Simulation summary

formula, space group, system, method, ΔEf [eV]
trigonal Zn3MgS2Se2, "P3m1, trigonal", "neutral vacant S site (VS) (site 2 of 4), 64-atom supercell, referenced to the pure elements", r2SCAN, 4.07